Computed values

At the r2SCAN level, IrSi₃Y [No. 107] shows a superconducting gap of 0.063 meV, a London penetration depth of 56 nm, a coherence length of 1600 nm, a Sommerfeld coefficient with phonon enhancement of 4.0 mJ/(K² mol of formula units), a states of both spins at Fermi level of 0.24 per eV per atom and a plasma energy of 4.2 eV.
According to PBEsol with spin–orbit coupling, CrB-type AlHf has a superconducting gap of 0.073 meV, a London penetration depth of 52 nm, a coherence length of 1000 nm, a Sommerfeld coefficient with phonon enhancement of 3.7 mJ/(K² mol of formula units), a states of both spins at Fermi level of 0.55 per eV per atom and a plasma energy of 4.6 eV.
According to r2SCAN, La3Ru [Pnma] has a superconducting gap of 1.0 meV, a gap spread of 34 %, a London penetration depth of 160 nm, a coherence length of 18 nm, a Sommerfeld coefficient with phonon enhancement of 21 mJ/(K² mol of formula units) and a states of both spins at Fermi level of 1.04 per eV per atom.
According to PBEsol with spin–orbit coupling, Bi₂Pd₃S₂ [No. 199] has a superconducting gap of 0.024 meV, a London penetration depth of 85 nm, a coherence length of 2800 nm, a Sommerfeld coefficient with phonon enhancement of 6.3 mJ/(K² mol of formula units), a states of both spins at Fermi level of 0.27 per eV per atom and a plasma energy of 2.7 eV.